nickel monosilicide in No. 59 by PET-OMat-S (machine-learned potential) -> unit cell volume (4 atoms) 46.26 Å³
AgCu$_2$Mg in No. 119 by DFT (PBEsol) -> unit cell volume 113.8 Å³, number of atoms in the cell 8, volume per atom 14.23 Å³